Simulation summary

K<sub>3</sub>Al<sub>2</sub>As<sub>3</sub> (potassium aluminum arsenide) (P2<sub>1</sub>/m), potassium interstitial, at the chemical potential limit most favorable to the defect; r2SCAN+rVV10 with HSE06 band edges; formation energy for E<sub>F</sub> in the middle of the band gap: 1.40 eV
zirconium disulphide (P6<sub>3</sub>mc), aluminum replacing zirconium, at the chemical potential limit most favorable to the defect; r2SCAN+rVV10 with HSE06 band edges (remark: further charges may be stable); formation energy for E<sub>F</sub> in the middle of the band gap: 1.08 eV
CuPt-ordered GaAs<sub>0.5</sub>P<sub>0.5</sub>, hydrogen in an interstitial position, at the chemical potential limit most favorable to the defect; r2SCAN with HSE06 band edges; formation energy for E<sub>F</sub> in the middle of the band gap: 2.30 eV
Li<sub>2</sub>ScIO<sub>6</sub> (R3), lithium vacancy defect, lattice site 3a (0 0 0.49), host decomposition products as atomic reservoirs; r2SCAN with HSE06 band edges (remark: further charges may be stable); formation energy for E<sub>F</sub> in the middle of the band gap: 0.68 eV
molybdic anhydride (P6<sub>3</sub>/m), copper in an interstitial position, host decomposition products as atomic reservoirs; r2SCAN with HSE06 band edges (remark: further charges may be stable); formation energy for E<sub>F</sub> in the middle of the band gap: 0.81 eV
Ta<sub>2</sub>Pd<sub>3</sub>Se<sub>8</sub> (tantalum palladium selenide) (Pbam), antisite tantalum on the palladium sublattice, 4g position, fractional coordinates 0.14, 0.28, 0, growth environment where the defect forms most readily; r2SCAN with HSE06 band edges (remark: further charges may be stable); formation energy for E<sub>F</sub> in the middle of the band gap: 0.64 eV
In<sub>6</sub>WO<sub>12</sub> (indium tungsten oxide) (R-3), magnesium replacing indium, at the chemical potential limit most favorable to the defect; r2SCAN with HSE06 band edges; formation energy for E<sub>F</sub> in the middle of the band gap: 1.51 eV
CsErCdTe<sub>3</sub> (cesium erbium cadmium telluride) (Cmcm), cadmium vacancy defect, at the chemical potential limit most favorable to the defect; r2SCAN+rVV10 with HSE06 band edges; formation energy for E<sub>F</sub> in the middle of the band gap: 0.17 eV
ordered Mg<sub>0.25</sub>Cd<sub>0.5</sub>Zn<sub>0.25</sub>Se (I-4), antisite magnesium on the zinc sublattice, at the chemical potential limit most favorable to the defect; r2SCAN+rVV10 with HSE06 band edges; formation energy for E<sub>F</sub> in the middle of the band gap: 0.00 eV
RhGeTe (Pbca), Te vacancy, in the growth that favours it most; r2SCAN with HSE06 band edges (remark: further charges may be stable); formation energy for E<sub>F</sub> in the middle of the band gap: 2.51 eV
SrMg<sub>2</sub>S<sub>3</sub> (strontium magnesium sulfide) (P-3m1), holmium replacing strontium, at the chemical potential limit most favorable to the defect; r2SCAN with HSE06 band edges (remark: further charges may be stable); formation energy for E<sub>F</sub> in the middle of the band gap: -1.03 eV
Cu₂HgS₃SeSn (Cm), tin monovacancy, in the growth regime where the defect forms most readily; r2SCAN with HSE06 band edges (remark: further charges may be stable); formation energy for E<sub>F</sub> in the middle of the band gap: 2.81 eV
gamma-YPS, yttrium interstitial, at the chemical potential limit most favorable to the defect; r2SCAN with HSE06 band edges (remark: further charges may be stable); formation energy for E<sub>F</sub> in the middle of the band gap: 2.12 eV
maricite-type AgMgVO<sub>4</sub>, magnesium vacancy defect, host decomposition products as atomic reservoirs; r2SCAN with HSE06 band edges (remark: further charges may be stable); formation energy for E<sub>F</sub> in the middle of the band gap: 0.46 eV
pyrite-type platinum diarsenide, selenium replacing arsenic, at the chemical potential limit most favorable to the defect; r2SCAN with HSE06 band edges (remark: further charges may be stable); formation energy for E<sub>F</sub> in the middle of the band gap: 0.04 eV
Sr<sub>2</sub>ZnMoO<sub>6</sub> (strontium zinc molybdenum oxide) (I4/m), antisite molybdenum on the zinc sublattice, at the chemical potential limit most favorable to the defect; r2SCAN with HSE06 band edges (remark: further charges may be stable); formation energy for E<sub>F</sub> in the middle of the band gap: -5.46 eV